Computed values

Crystal	Symmetry	Method	Calculated onset above band gap [eV]	Onset of direct absorption at 10 per μm [eV]	Direct absorption at 589 nm [per μm]	Efficiency of an ideal solar cell 0.5 μm thick by direct absorption [%]
TlBi2NpO8	C2/m, no. 12	r2SCAN shifted to the HSE06 gap	0.63	2.16	0.53	16.7
ZnMnIn4S8	Cm	r2SCAN+rVV10 shifted to the HSE06 gap	0.90	3.27	0.079	8.2